r2SCAN predicts that rhombohedral Co3MnZrSc (space group R3m, #160) has a unit cell volume (hexagonal axes, 18 atoms) of 256.3 Å³. r2SCAN predicts that trigonal RuInAgH6 (space group P312, #149) has a unit cell volume of 90.46 Å³, a number of atoms in the cell of 9 and a volume per atom of 10.05 Å³. r2SCAN predicts that monoclinic PuZnPb2O8 (space group C2/m, #12) has a unit cell volume of 336.5 Å³ and a number of formula units Z of 2. r2SCAN predicts that hexagonal GaHf2N (space group P6_3/mmc, #194) has a unit cell volume of 123.0 Å³ and a number of atoms in the cell of 8. r2SCAN predicts that SrMgSeTe (space group R3m) has a unit cell volume (hexagonal axes, Z = 3) of 342.8 Å³. r2SCAN predicts that rhombohedral SnGe3 (space group R3m, #160) has a unit cell volume (hexagonal axes) of 310.3 Å³, a number of formula units Z of 3 and a volume per atom of 25.86 Å³. r2SCAN+rVV10 gives rhombohedral bismuth sulfide (Bi2S3) (space group R-3m, #166) a unit cell volume (hexagonal axes, Z = 3) of 392.6 Å³ and a volume per atom of 26.17 Å³. PET-OMat-S (machine-learned potential) gives tetragonal Cu3Ag2Co2 (space group I4mm, #107) a unit cell volume (14 atoms) of 186.6 Å³.